- orthorhombic CaSrSe4 (space group Cmmm): SevenNet-l3i5 (machine-learned potential) unit cell volume 344.3 Å³, number of formula units Z 2, volume per atom 28.69 Å³
- cubic In2Ir (space group Fm-3m): LDA cell volume 247.5 Å³, number of formula units Z 4
- tetragonal PtCs2F4Cl2 (space group I4/mmm): PBEsol unit cell volume (18 atoms) 410.4 Å³
- rhombohedral cesium germanium tribromide (space group R3m): r²SCAN unit-cell volume (hexagonal axes, Z = 3) 545.3 Å³
- tetragonal Hf2CaBaO6 (space group P4/mmm): PBEsol (remark: doubtful) volume of the unit cell (10 atoms) 139.3 Å³
- tetragonal CuNa2AsS4 (space group I-42m): HISS cell volume V (16 atoms) 366.5 Å³, volume per atom 22.90 Å³
- orthorhombic NiSrGe2 (space group Cmmm): PBEsol unit cell volume 309.9 Å³, number of atoms in the cell 16
- orthorhombic Li2SiO3 (lithium metasilicate) (space group Cmc2_1): r²SCAN unit cell volume 234.0 Å³, number of atoms in the cell 24
- tetragonal SnZn2SiP4 (space group I-4): r²SCANh volume of the unit cell (16 atoms) 330.4 Å³
- trigonal Al6NiCoRu (space group P3m1): PET-OMat-S (machine-learned potential) unit cell volume 141.6 Å³, number of formula units Z 1
- orthorhombic TaHfSi4 (space group Amm2): PBEsol unit cell volume (Z = 2) 184.0 Å³
- orthorhombic In4CdRb2As (space group Pmmn): PBEsol unit-cell volume (Z = 2) 477.3 Å³